First-principles data

Within r²SCAN, Nb5Rh6Pd in Immm is found to have a resistivity times mean free path along worst axis of 17.7 ×10⁻¹⁶ Ω m².
NbSe2 in R-3m, rhombohedral was studied in r2SCAN+rVV10, where its resistivity times mean free path along worst axis equals 51.5 ×10⁻¹⁶ Ω m².
Within r²SCAN, HfPt2Ga2 in Pmmn, orthorhombic is found to have a resistivity times mean free path along worst axis of 36.1 ×10⁻¹⁶ Ω m².
Ba6P2I3Br in C2/m, monoclinic was studied in r2SCAN+rVV10, where its resistivity times mean free path along worst axis equals 38.8 ×10⁻¹⁶ Ω m².